DFT results

* magnesium carbodiimide (MgCN2) (#166): PET-OMAD-S (machine-learned potential) frequency of the lowest Γ-point optical mode (negative values denote imaginary frequencies) 240.1 cm^-1